We ran PBEsol0+SOC on Al2Ga2SnSb2Te [C2] and found that its energy of mixing from Ga4SnSb2Te and Al4SnSb2Te in the I-42m structure is 1.558 meV/atom.